DFT results

When Fe(OH)3·H2O [R3] is calculated with r2SCAN+U+rVV10 (remark: the magnetic order is undecided), the net moment is 1.67 μB/formula unit.

When NbTaV2O8 [Imm2] is calculated with PBE+U (remark: another spin order may be lower), the total magnetic moment is 4.00 μB per formula unit.

We ran DFT-PBEsol on Fe2Pt3Ni [P2/m] (remark: another spin order may be lower) and found that its magnetic moment is 7.79 μB per formula unit.

When GaTi5Sb2 [I4/mcm] is calculated with DFT (r2SCAN), the net moment per formula unit is 0.00 μB.

When Ti3VO6 [R3] is calculated with DFT (r2SCAN), the total spin moment per formula unit is 1.0 μB.

We ran DFT (r2SCAN) on GaRh2Fe7 [P4/mmm] and found that its magnetic moment per formula unit is 20.26 μB.

We ran r2SCAN+rVV10 on ZrBrCl [P-6m2] and found that its total spin moment is 0.00 μB/formula unit.

When Ti2CsOTe2 [P4/mmm] is calculated with r2SCAN+rVV10, the net magnetic moment is 0.00 μB/formula unit.

When Mn2VLa [P-3m1] is calculated with DFT (r2SCAN), the magnetic moment is 0.00 μB per formula unit.

We ran DFT (r2SCAN) on Mn2AgS4 [Fd-3m] and found that its net moment is 7.0 μB/formula unit.

When HoTeH [P-6m2] is calculated with DFT (LDA) (remark: not the ground state), the net magnetic moment is 3.93 μB per formula unit.

We ran r2SCAN+rVV10 on Tl3SeI [R-3] and found that its magnetic moment per formula unit is 0.00 μB.

When NiCoRu2 [P3m1] is calculated with DFT-PBEsol (remark: another spin order may be lower), the magnetic moment per formula unit is 1.97 μB.

When LaFeBi [Pnma] is calculated with DFT-PBE (remark: another spin order may be lower), the magnetic moment is 1.97 μB/formula unit.

We ran DFT-PBE on Co2TaAs [I41/amd] and found that its total magnetic moment is 0.00 μB per formula unit.

We ran WC on PtFe3 [P2/m] (remark: another spin order may be lower) and found that its magnetic moment is 8.41 μB per formula unit.

We ran DFT (r2SCAN) on TiCrCuS4 [Ima2] and found that its total magnetic moment is 0.00 μB/formula unit.

When Hf2CaO2 [R-3m] is calculated with DFT (r2SCAN), the total magnetic moment is 0.00 μB per formula unit.

When PdPt4Fe5 [P4/mmm] is calculated with DFT-PBEsol (remark: another spin order may be lower), the total magnetic moment is 16.13 μB/formula unit.

We ran r2SCAN+rVV10 on InPdCl7 [C222] and found that its net magnetic moment is 0.00 μB/formula unit.

When Cs2I4O11 [P21] is calculated with hybrid DFT (HSE06), the total spin moment is 0.00 μB per formula unit.

When CsSrAsO4 [P21/m] is calculated with DFT (r2SCAN), the total magnetic moment is 0.00 μB per formula unit.

We ran r2SCAN+rVV10 on SrBaLi2N2 [P-3m1] and found that its magnetic moment is 0.00 μB per formula unit.

When InCd2AgS4 [I-42m] is calculated with r2SCAN+rVV10, the total magnetic moment per formula unit is 0.00 Bohr magnetons.

When TaTi2Ge2 [Cmmm] is calculated with DFT (r2SCAN), the magnetic moment is 0.00 μB/formula unit.

We ran DFT-PBEsol on Ir4Ta11 [P42/mnm] and found that its total magnetic moment per formula unit is 0.00 μB.

We ran DFT (r2SCAN) on Os8TaC [Cmcm] and found that its total magnetic moment is 0.00 μB per formula unit.

We ran r2SCAN+rVV10 on UReO6 [P21] and found that its total magnetic moment is 0.00 μB per formula unit.

We ran rVV10 on USbSe [P4/nmm] and found that its magnetic moment is 2.73 μB/formula unit.

We ran DFT-PBE on MgCrAs2 [I-42d] and found that its net magnetic moment is 2.0 μB/formula unit.

When Cd2HgPt [Fm-3m] is calculated with r2SCAN+rVV10, the magnetic moment is 0.00 μB per formula unit.

When Ru2Ba3KO9 [P63/mmc] is calculated with DFT-PBE (remark: another spin order may be lower), the total magnetic moment is 5.00 μB per formula unit.